First-principles data

DFT (r2SCAN) gives Ba3Mg4Ge4 in I4/mmm a cell volume V of 591.1 Å³, a number of atoms in the cell of 22 and a volume per atom of 26.87 Å³. DFT (r2SCAN) predicts that LaCoNb₂N₄ in Cmcm has a cell volume V (Z = 4) of 375.0 Å³. DFT (PBEsol) gives CoCu₂Al in P4/mmm a cell volume V (Z = 1) of 45.70 Å³. DFT (PBEsol) predicts that indium arsenide in I4̄m2 has a cell volume V of 88.67 Å³ and a number of formula units Z of 2. DFT (PBEsol) gives CdMg3Te4 in Pmm2 a cell volume V of 268.8 Å³ and a number of formula units Z of 1. r2SCAN+U+rVV10 gives CoUI₆ in P1̄ a cell volume V of 318.0 Å³, a number of formula units Z of 1 and a volume per atom of 39.75 Å³. DFT (r2SCAN) gives Nb₂WB₂ in P4/mbm a cell volume V (10 atoms) of 122.6 Å³. PBE+D3 predicts that NbSCl3 in C2/c has a cell volume V (Z = 8) of 975.2 Å³.